crystal, symmetry, functional, result
BaMgCu2, R-3m, PET-OMat-S (machine-learned potential), conventional cell volume (hexagonal axes) 299.1 Å³; number of formula units Z 3; volume per atom 24.93 Å³
wurtzite zinc oxide, -, r²SCAN, volume of the conventional unit cell 47.24 Å³; number of atoms in the cell 4
C15 Co2Ti, -, MACE-MPA-0 (machine-learned potential), unit cell volume (24 atoms) 300.0 Å³
orthorhombic silicon carbide (SiC), Imm2, GGA-PBE, cell volume (Z = 10) 220.0 Å³